First-principles data

At the HSE level, Ga2AlAsSb2 (I-4m2, tetragonal) (-3% strain along [110], no Poisson relaxation) shows a density of states N(E) averaged over approximately EF ± 0.2 eV of 0.336 states/eV per atom.

At the PET-OMat-S (machine-learned potential) level, AgSn2Sb3 (silver tin antimonide) (Cc, monoclinic) shows a lowest q = 0 optical phonon frequency ν_opt (minus sign if imaginary) of 17.72 cm⁻¹.